Computed values

r2SCAN meta-GGA gives Ti5RhPt4 in P4/mmm a total magnetic moment of 0.00 μB/formula unit.

r2SCAN+rVV10 predicts that Co2MnNiB2 in Fmm2 (remark: another spin order may be lower) has a total magnetic moment of 6.50 μB/formula unit.

r2SCAN meta-GGA gives ZrCo5Si3 in P63/m (remark: the magnetic order is undecided) a total magnetic moment of 1.7 μB/formula unit.

r2SCAN meta-GGA predicts that NaLi4Mg4Zn5BeAl5Te20 in P1 has a total magnetic moment of 0.00 μB/formula unit.

vdW-DF-cx gives Co2Fe in I4/mcm (remark: another spin order may be lower) a total magnetic moment of 4.60 μB/formula unit.

DFT (PBEsol) gives Zr2Co3NiSi4 in P-4m2 (remark: another spin order may be lower) a total magnetic moment of 0.59 μB/formula unit.

r2SCAN meta-GGA predicts that Sc2B in Pnma has a total magnetic moment of 0.00 μB/formula unit.

vdW-DF gives Cr2Fe in Fmmm (remark: other calculations of this phase find no net moment) a total magnetic moment of 1.83 μB/formula unit.